Computed values

FrBCl₄ (Pmn2₁, #31) by r2SCAN+rVV10 → distance to the next valence band 0.00 eV
C25H35NO4 (P1) by r2SCAN+rVV10 → distance to the next valence band 0.85 eV
Pb3SI3Br (P21/m) by r2SCAN+rVV10 → distance to the next valence band 0.32 eV
Ba4B2ON4 (Cmce) by r2SCAN → distance to the next valence band 0.00 eV
Fr₂YCuCl₆ (Fm3̄m, #225) by r2SCAN+rVV10 → distance to the next valence band 0.00 eV
TlAg₃HfS₄ (P4̄3m, #215) by r2SCAN+rVV10 → distance to the next valence band 0.00 eV
Fr2AsOF5 (I4mm) by r2SCAN → distance to the next valence band 0.00 eV
LaTaON2 (Fmmm) by r2SCAN → distance to the next valence band 0.17 eV
C₃H₆NO₅PZn (P2₁/c, #14) by r2SCAN+rVV10 → distance to the next valence band 0.00 eV
Sr₂Ta₂O₇ (Cmcm, #63) by r2SCAN → distance to the next valence band 0.04 eV
K₂PbHgBr₆ (R3, #146) by r2SCAN+rVV10 → distance to the next valence band 0.68 eV
Ba₄GeI₄ (C2/m, #12) by r2SCAN+rVV10 → distance to the next valence band 0.21 eV
MgCdZn₂Se₄ (I4̄2m, #121) by r2SCAN+rVV10 → distance to the next valence band 0.00 eV
SrPt4P6 (C2/c) by r2SCAN → distance to the next valence band 0.20 eV
BaAu₂O₂ (I4₁/amd, #141) by r2SCAN → distance to the next valence band 0.00 eV
Ag7NbS6 (P1) by r2SCAN → distance to the next valence band 0.09 eV
SrYAuSe₂S (Cmcm, #63) by r2SCAN → distance to the next valence band 0.08 eV
Li2SrTa2O7 (Cmcm) by r2SCAN → distance to the next valence band 0.00 eV
Sr₂BN₂F (Pnma, #62) by r2SCAN → distance to the next valence band 0.06 eV
Rb2BaSnSe4 (I-42m) by r2SCAN+rVV10 → distance to the next valence band 0.00 eV
SnGe₂O₆ (C2/c, #15) by r2SCAN → distance to the next valence band 0.04 eV
LiAuGa₂Te₄ (I4̄, #82) by r2SCAN+rVV10 → distance to the next valence band 0.01 eV
Rb₂GeBr₂Cl₄ (I4/mmm, #139) by r2SCAN+rVV10 → distance to the next valence band 0.00 eV
NaBN₂H₆ (P2₁/c, #14) by r2SCAN → distance to the next valence band 0.00 eV
KLi₃GeO₄ (P1̄, #2) by r2SCAN → distance to the next valence band 0.01 eV
NaInCr₂O₈·2H₂O (C2/m, #12) by r2SCAN → distance to the next valence band 0.06 eV
C5H6N2 (P212121) by r2SCAN+rVV10 → distance to the next valence band 0.00 eV
C10H10ClFN2OS (P-1) by r2SCAN+rVV10 → distance to the next valence band 0.00 eV
Na₃P₃O₆N₃H₃·H₂O (C2, #5) by r2SCAN → distance to the next valence band 0.05 eV
WOF₄ (I4, #79) by r2SCAN+rVV10 → distance to the next valence band 0.00 eV
Fr3(B12H12)Cl (R-3m) by r2SCAN → distance to the next valence band 0.00 eV
NaNdSe₂ (R3̄m, #166) by r2SCAN+rVV10 → distance to the next valence band 0.00 eV